DFT results

Within BEEF-vdW, rhombohedral Rh₂PtNiAl₄ (space group R3̄m, No. 166) is found to have a density of states within about 0.2 eV of the Fermi energy of 0.587 states/eV per atom.

Within DFT-PBEsol, tetragonal CoNi₅ (space group P4/mmm, No. 123) (-1.6% uniaxial strain along [110]) is found to have a density of states within about 0.2 eV of the Fermi energy of 1.361 states/eV per atom, a spin polarization P close to the Fermi level of -75.43 %, a largest local magnetic moment (spin contribution) of 1.712 Bohr magnetons, a strain energy of 1.544 meV atom⁻¹ and a uniaxial stress σ (positive in tension) of -2.946 GPa.

TaMo2 (space group Fd-3m) was studied in optB88-vdW, where its density of states within about 0.2 eV of the Fermi energy equals 1.123 states/eV per atom.

orthorhombic Pd₄Ag₅ (space group Immm, No. 71) (+3% biaxial strain in the (100) plane) was studied in DFT-HSE06, where its density of states within about 0.2 eV of the Fermi energy equals 0.246 states/eV per atom and its average in-plane stress (σxx + σyy)/2 (tensile > 0) equals 4.736 GPa.

tetragonal Nb₃Se₂ (space group I4/mmm, No. 139) (+3% biaxial strain in the (001) plane, other dimensions held) was studied in rev-vdW-DF2, where its density of states within about 0.2 eV of the Fermi energy equals 0.493 states/eV per atom, its strain energy equals 36.01 meV atom⁻¹ and its average in-plane stress (σxx + σyy)/2 (tensile > 0) equals 9.419 GPa.

tetragonal MgCuZn (space group I4mm, No. 107) was studied in rSCAN, where its density of states within about 0.2 eV of the Fermi energy equals 0.234 states/eV per atom and its average Fermi velocity equals 11.87 10⁵ m/s.

Within OFR2, tetragonal CaNiPN (space group P4/nmm, No. 129) is found to have a density of states within about 0.2 eV of the Fermi energy of 0.393 states/eV per atom.

rhombohedral Ti₃Mo₃Al₂ (space group R32, No. 155) was studied in DFT-HSE06, where its density of states within about 0.2 eV of the Fermi energy equals 0.667 states/eV per atom.

Ti6IrPd (space group I4/mmm) was studied in r2SCAN+SOC, where its density of states within about 0.2 eV of the Fermi energy equals 1.066 states/eV per atom.

The (112̄0) surface of rhombohedral SrIrZn₂ (space group R3̄m, No. 166) (6.4 Å film) was studied in MS-B86bl, where its density of states within about 0.2 eV of the Fermi energy equals 0.417 states/eV per atom.

Within TM, orthorhombic SrNiPb₂ (space group Cmcm, No. 63) (at 4.5 GPa) is found to have a density of states within about 0.2 eV of the Fermi energy of 0.559 states/eV per atom.

orthorhombic Sc₂NiAs (space group Amm2, No. 38) (-1% biaxial strain in the (001) plane) was studied in DFT (LDA), where its density of states within about 0.2 eV of the Fermi energy equals 0.680 states/eV per atom and its average Fermi velocity equals 2.583 10⁵ m/s.

orthorhombic PtCo₃Pd (space group Imm2, No. 44) was studied in DFT-HSE06, where its density of states within about 0.2 eV of the Fermi energy equals 0.347 states/eV per atom, its spin polarization P close to the Fermi level equals -39.61 % and its largest local magnetic moment (spin contribution) equals 2.313 Bohr magnetons.

Within DFT-HSE06, trigonal Au₂In₂Sb (space group P3̄m1, No. 164) (remark: doubtful) is found to have a density of states within about 0.2 eV of the Fermi energy of 0.361 states/eV per atom.

Within DFT-PBEsol, tetragonal FeCo₅Al₄ (space group P4/mmm, No. 123) (at 5 GPa) is found to have a density of states within about 0.2 eV of the Fermi energy of 0.453 states/eV per atom, a spin polarization P close to the Fermi level of 10.05 %, a largest local magnetic moment (spin contribution) of 2.736 Bohr magnetons, a spin-orbit-induced magnetic anisotropy energy (positive for an easy axis) of 0.018 meV atom⁻¹, a magnetocrystalline anisotropy energy per unit volume (positive values favor an easy axis) of 0.260 MJ/m³ and an element-resolved orbital moment for the most magnetic element of 0.049 Bohr magnetons.

Within DFT-r2SCAN, tetragonal Ni₃Zn (space group I4/mmm, No. 139) (remark: doubtful: the average over energy may be far from the value at the Fermi level itself, and can even change the other way) is found to have a density of states within about 0.2 eV of the Fermi energy of 0.854 states/eV per atom.

Within DFT-HSE06, a (110) film of VPt3Zn2 (about 8 Å thick ({110} on the underlying tetragonal axes)) is found to have a density of states within about 0.2 eV of the Fermi energy of 0.435 states/eV per atom.

tetragonal CoNiP (space group P4/nmm, No. 129) (-3% biaxial strain in the (100) plane) was studied in OFR2 (remark: doubtful: the average over energy may be far from the value at the Fermi level itself, and can even change the other way), where its density of states within about 0.2 eV of the Fermi energy equals 0.185 states/eV per atom.

orthorhombic CoMo₃ (space group Immm, No. 71) (+1% uniaxial strain along [001]) was studied in DFT-PBEsol, where its density of states within about 0.2 eV of the Fermi energy equals 1.064 states/eV per atom, its average Fermi velocity equals 3.463 10⁵ m/s, its spin polarization P close to the Fermi level equals -21.09 %, its largest local magnetic moment (spin contribution) equals 1.134 Bohr magnetons, its strain energy equals 0.921 meV atom⁻¹ and its uniaxial stress σ (positive in tension) equals 2.196 GPa.

hexagonal BaNi₃Ga₂ (space group P6/mmm, No. 191) was studied in DFT-PBEsol, where its density of states within about 0.2 eV of the Fermi energy equals 0.386 states/eV per atom, its Hill shear modulus equals 48.94 GPa, its E_Hill equals 126.9 GPa, its elastic constant C11 equals 157.0 GPa, its elastic constant C12 equals 60.95 GPa and its elastic constant C13 equals 79.10 GPa.

tetragonal HfNbO₄ (space group I4̄m2, No. 119) (at 4 GPa) was studied in DFT-r2SCAN, where its density of states within about 0.2 eV of the Fermi energy equals 0.786 states/eV per atom, its direction-averaged Drude plasma frequency equals 2.108 eV, its ħω_p,ab equals 2.545 eV, its ωp ∥ c equals 0.617 eV, its orientation-averaged ρλ product equals 18.96 10⁻¹⁶ Ω m² and its basal-plane ρλ equals 13.26 10⁻¹⁶ Ω m².

rhombohedral AgCu₅ (space group R32, No. 155) (on the lattice of RhCu5) was studied in TM, where its density of states within about 0.2 eV of the Fermi energy equals 0.322 states/eV per atom.

Within DFT-HSE06, cubic dicobalt silicide (Co₂Si) (space group Fm3̄m, No. 225) (-2% biaxial strain in the (001) plane) is found to have a density of states within about 0.2 eV of the Fermi energy of 0.191 states/eV per atom, a spin polarization P close to the Fermi level of 32.81 % and a largest local magnetic moment (spin contribution) of 1.371 Bohr magnetons.

Ta3NbRu4 (space group I4/mmm) (+0.8% uniaxial strain along [110]) was studied in DFT-r2SCAN, where its density of states within about 0.2 eV of the Fermi energy equals 0.781 states/eV per atom, its strain energy equals 1.116 meV atom⁻¹ and its uniaxial stress σ (positive in tension) equals 2.767 GPa.

trigonal Li₃YBi₂ (space group P3̄m1, No. 164) was studied in DFT-PBEsol, where its density of states within about 0.2 eV of the Fermi energy equals 0.090 states/eV per atom.

tetragonal Ca₂MgAuN (space group P4/mmm, No. 123) was studied in r2SCAN+SOC, where its density of states within about 0.2 eV of the Fermi energy equals 0.379 states/eV per atom.

Within HSEsol+SOC, cubic Rh₂CuAl (space group Fm3̄m, No. 225) is found to have a density of states within about 0.2 eV of the Fermi energy of 0.477 states/eV per atom and an average Fermi velocity of 6.958 10⁵ m/s.

Within DFT-HSE06, NbMoSi4 (space group C2/m) is found to have a density of states within about 0.2 eV of the Fermi energy of 0.226 states/eV per atom.

Within DFT-HSE06, Mg3CuGa3Ge2 (space group P-62m) is found to have a density of states within about 0.2 eV of the Fermi energy of 0.247 states/eV per atom.

tetragonal HfVSb (space group I4/mmm, No. 139) was studied in DFT-r2SCAN, where its density of states within about 0.2 eV of the Fermi energy equals 0.510 states/eV per atom.

Within DFT-PBEsol, a (100)-oriented film of VRh₈ (about 8 Å thick ({110} on the underlying cubic axes)) is found to have a density of states within about 0.2 eV of the Fermi energy of 1.213 states/eV per atom.

rhombohedral bismuth selenide (Bi₂Se₃) (space group R3̄m, No. 166) (at 2 GPa) was studied in DFT-HSE06, where its density of states within about 0.2 eV of the Fermi energy equals 0.129 states/eV per atom.